{"formula": "Nb₂AlC MAX phase", "xc": "r²SCAN", "unscreened free-carrier plasma energy ħω_p [eV]": 4.72, "minimum unscreened plasma energy over polarizations [eV]": 2.41, "position of the lowest plasmon resonance [eV]": 19.11, "solar absorptance at zero transmittance [%]": 48, "light transmittance τv of a 10 nm layer [%]": 31, "width of the energy range where the principal components of Re ε differ in sign [eV]": 0.00}
{"formula": "ScMg₂Rh₂", "sg": "Cmmm, #65", "xc": "r²SCAN", "unscreened free-carrier plasma energy ħω_p [eV]": 4.76, "minimum unscreened plasma energy over polarizations [eV]": 4.12, "position of the lowest plasmon resonance [eV]": 10.17, "−ε1/ε2 at 633 nm": 0.66, "solar absorptance at zero transmittance [%]": 38, "light transmittance τv of a 10 nm layer [%]": 38}